First-principles data

HgZnTe2 (P3m1) | PET-OMAD-S (machine-learned potential) | cell volume V: 124.9 Å³ | number of atoms in the cell: 4 | volume per atom: 31.22 Å³
Pd2BaSb2 (No. 139) | DFT (PBE) | volume of the conventional unit cell: 254.6 Å³ | number of atoms in the cell: 10 | volume per atom: 25.46 Å³
CoPt2 (C2/m) | SOGGA11 | cell volume V (Z = 2): 85.08 Å³
LuOCl (R-3m) | r²SCAN+rVV10 | unit-cell volume (hexagonal axes, 18 atoms): 328.0 Å³
C40 tantalum disilicide | r²SCAN-L | cell volume V (9 atoms): 130.7 Å³
Fe8Mn3Si5 (No. 221) | hybrid DFT (HSE06) | unit-cell volume: 168.8 Å³ | number of formula units Z: 1
Ta3Ni5O12 (No. 1) | DFT (r2SCAN) | cell volume V: 428.4 Å³ | number of formula units Z: 2
InAl5N2As4 (No. 156) | DFT (r2SCAN) | unit cell volume: 230.4 Å³ | number of formula units Z: 1
CaBa2Sb2 (No. 164) | PET-OMat-S (machine-learned potential) | unit cell volume (5 atoms): 209.2 Å³
MnLaBaH6 (No. 216) | DFT (r2SCAN) | unit cell volume (Z = 4): 435.6 Å³ | volume per atom: 12.10 Å³
Sb2IrCoO6 (No. 99) | rev-vdW-DF2 | volume of the unit cell (Z = 1): 126.0 Å³
bismuth tellurochloride (No. 186) | rev-vdW-DF2 | unit cell volume: 198.0 Å³ | number of atoms in the cell: 6
Zr5Sn3 (P63/mcm) | DFT (r2SCAN) | unit cell volume (16 atoms): 364.4 Å³
La6IrGe2 (P-62m) | DFT (r2SCAN) | volume of the unit cell: 258.9 Å³ | number of atoms in the cell: 9
Zn3CdS4 (No. 156) | DFT (PBE) | volume of the unit cell: 172.1 Å³ | number of formula units Z: 1 | volume per atom: 21.51 Å³
Sc4PAsSb2 (No. 10) | PET-OMAD-S (machine-learned potential) | conventional cell volume: 171.9 Å³ | number of formula units Z: 1
FeBaH2P3O11 (No. 1) | r²SCAN+U | unit cell volume: 424.4 Å³ | number of atoms in the cell: 36 | volume per atom: 11.79 Å³
Bi2TlRbO4 (No. 1) | DFT (r2SCAN) | unit cell volume (8 atoms): 169.4 Å³
Ru2ReSb (No. 139) | hybrid DFT (HSE06) | conventional cell volume: 121.7 Å³ | number of formula units Z: 2
SrBa2O3 (No. 71) | PBEsol+D3(BJ) | unit cell volume: 228.5 Å³ | number of formula units Z: 2 | volume per atom: 19.04 Å³
Cu9K2S6 (No. 5) | DFT (r2SCAN) | unit cell volume (34 atoms): 574.6 Å³ | volume per atom: 16.90 Å³
Ag3ScCa2 (No. 123) | PET-OMat-S (machine-learned potential) | unit cell volume (Z = 1): 142.9 Å³ | volume per atom: 23.82 Å³
GaGeSbS4 (I-4m2) | DFT-LDA | conventional cell volume (Z = 2): 278.7 Å³ | volume per atom: 19.90 Å³
ZnMg4Se5 (No. 82) | r²SCANh | unit cell volume: 509.4 Å³ | number of formula units Z: 2